Task: estimate the HSE06 result for the (101) facet of Zn2OS in I-42d (top layer half a plane of Zn, then S, from the bulk band edges).
Answer: surface electron affinity 4.2 eV

Task: estimate the r2SCAN+U+rVV10 result for Cs3Hg2MnCl9 in R-3m.
Answer: sizes of spin moments (with spin-orbit coupling, Mn) 4.50 μB

Task: estimate the r2SCAN+rVV10 result for amorphous Zn57Ga43 oxide (remark: a learned potential made the glass).
Answer: density 5.309 g/cm³, Young's modulus 94.903 GPa, mean coordination of the cations 4.299, mean bond length 1.935 Å and formation energy -1.773 eV/atom

In experiments on Sc2S3 (Fddd), the band gap is 2.78 eV.
Q: What does HSE06 give for Sc2S3 in Fddd?
A: The calculated least direct gap is 2.02 eV.